Calculated properties

* rutile GeO2 (P42/mnm): SevenNet-0+D3(BJ) (machine-learned potential) unit cell volume (6 atoms) 57.45 Å³